Simulation summary

## Sc-Zn-Al compound ScZn₂Al [Amm2]
r2SCAN meta-GGA results
energy above the convex hull: 48 meV per atom
E_coh per atom: 3.00 eV/atom
density of states at the Fermi level: 0.50 per eV per atom
bare Sommerfeld coefficient: 4.72 mJ/(mol K²)
theoretical density: 5.13 g/cm^3

## Pd-Au-Zn compound Pd₂Au₃Zn₄ [C2/m]
r2SCAN meta-GGA results
energy above the convex hull: 7 meV per atom
E_coh per atom: 3.08 eV/atom
density of states at the Fermi level: 0.23 per eV per atom
bare Sommerfeld coefficient: 4.77 mJ/(mol K²)
theoretical density: 13 g/cm^3
E_form (SOC): -0.377 eV/atom

## La3Au4In7 [C2/m]
r2SCAN meta-GGA results
energy above the convex hull: 0.0 meV per atom
E_coh per atom: 3.71 eV/atom
density of states at the Fermi level: 0.37 per eV per atom
bare Sommerfeld coefficient: 12.2 mJ/(mol K²)
theoretical density: 9.78 g/cm^3
E_form (SOC): -0.711 eV/atom

## iron aluminum germanide (Fe₁₄AlGe) [Cmmm]
r2SCAN meta-GGA results
energy above the convex hull: 30 meV per atom
E_coh per atom: 4.60 eV/atom
density of states at the Fermi level: 0.53 per eV per atom
bare Sommerfeld coefficient: 20.0 mJ/(mol K²)
theoretical density: 7.66 g/cm^3

## Nb2MoFe [P4/mmm]
r2SCAN meta-GGA results
energy above the convex hull: 64 meV per atom
E_coh per atom: 5.81 eV/atom
density of states at the Fermi level: 0.75 per eV per atom
bare Sommerfeld coefficient: 7.08 mJ/(mol K²)
theoretical density: 8.87 g/cm^3

## La-Pt-Al compound La₂Pt₄Al₃ [Cmce]
r2SCAN meta-GGA results
energy above the convex hull: 56 meV per atom
E_coh per atom: 5.76 eV/atom
density of states at the Fermi level: 0.47 per eV per atom
bare Sommerfeld coefficient: 10.08 mJ/(mol K²)
theoretical density: 11.02 g/cm^3
E_form (SOC): -1.140 eV/atom

## Sc-Ni-Ga compound ScNiGa₄ [Cmcm]
r2SCAN meta-GGA results
energy above the convex hull: 25 meV per atom
E_coh per atom: 3.83 eV/atom
density of states at the Fermi level: 0.29 per eV per atom
bare Sommerfeld coefficient: 4.08 mJ/(mol K²)
theoretical density: 6.71 g/cm^3

## Pd14CuBi [Amm2]
r2SCAN meta-GGA results
energy above the convex hull: 40 meV per atom
E_coh per atom: 4.03 eV/atom
density of states at the Fermi level: 1.15 per eV per atom
bare Sommerfeld coefficient: 43.4 mJ/(mol K²)
theoretical density: 11.95 g/cm^3
E_form (SOC): -0.037 eV/atom

## nickel antimonide (Ni₇Sb₃) [C2/m]
r2SCAN meta-GGA results
energy above the convex hull: 120 meV per atom
E_coh per atom: 4.05 eV/atom
density of states at the Fermi level: 0.64 per eV per atom
bare Sommerfeld coefficient: 15.0 mJ/(mol K²)
theoretical density: 9.61 g/cm^3
E_form (SOC): -0.029 eV/atom

## Ti4PSe5 [C2/m]
r2SCAN meta-GGA results
energy above the convex hull: 50 meV per atom
E_coh per atom: 4.76 eV/atom
density of states at the Fermi level: 0.46 per eV per atom
bare Sommerfeld coefficient: 10.8 mJ/(mol K²)
theoretical density: 5.15 g/cm^3

## titanium nickel phosphide (TiNi₂P₂) [P-3m1]
r2SCAN meta-GGA results
energy above the convex hull: 15 meV per atom
E_coh per atom: 5.02 eV/atom
density of states at the Fermi level: 0.55 per eV per atom
bare Sommerfeld coefficient: 6.55 mJ/(mol K²)
theoretical density: 5.70 g/cm^3

## Hf3VFe4 [P4/mmm]
r2SCAN meta-GGA results
energy above the convex hull: 121 meV per atom
E_coh per atom: 5.38 eV/atom
density of states at the Fermi level: 0.58 per eV per atom
bare Sommerfeld coefficient: 10.88 mJ/(mol K²)
theoretical density: 11.19 g/cm^3
E_form (SOC): -0.091 eV/atom